Within DFT-LDA, MnCoPtAl [F-43m, #216] is found to have a unit cell volume (16 atoms) of 200.6 Å³ and a volume per atom of 12.54 Å³.
RbLiO [P4/nmm, #129] was studied in DFT-LDA (remark: doubtful: it relaxed to a cell whose proportions differ from the given one's by over 8%), where its unit cell volume equals 85.59 Å³ and its number of formula units Z equals 2.
Ta4Mo3 [R3m, #160] was studied in DFT (PBEsol), where its unit cell volume (hexagonal axes) equals 346.6 Å³ and its number of formula units Z equals 3.
Ni2Au3CuSn6 [P-31c, #163] was studied in PET-MAD-S 1.6 (machine-learned potential), where its unit cell volume (24 atoms) equals 478.0 Å³.